Computed values

| Formula | Space group | Theory | Remark | Total magnetic moment per formula unit [μB] |
|---|---|---|---|---|
| Ni-Zn-Al compound Ni15Zn4Al | P4/mmm, tetragonal | r2SCAN | - | 6.77 |
| TiFeB2 (titanium iron boride) | Pmn21, orthorhombic | WC | not the ground state | 1.19 |
| Ir-Zn compound Ir3Zn | Imm2, orthorhombic | r2SCAN | - | 0.00 |
| Hf6RuTe2 (hafnium ruthenium telluride) | P-62m, hexagonal | PBE | - | 0.00 |
| Hf3TcCl2 (hafnium technetium chloride) | P4mm, tetragonal | rev-vdW-DF2 | - | 0.00 |
| Hf2Zr2VN5 | C2/m | HISS | another spin order may be lower | 1.90 |
| Be2P2Se6 | P-1, triclinic | HSE06+D3 | - | 0.00 |
| Gd3NiGe2 | Pnma | PBE+U | - | 22.24 |
| LiZnTiVN4 | I-4, tetragonal | r2SCAN | - | 0.00 |
| Cs3Mg2F7 | I4/mmm | r2SCAN+rVV10 | - | 0.00 |
| Pr-Mg compound PrMg5 | P6/mmm, hexagonal | r2SCAN | 4f moments left out | 0.00 |
| Sc4BiS2 (scandium bismuth sulfide) | R-3m, rhombohedral | r2SCAN | - | 0.00 |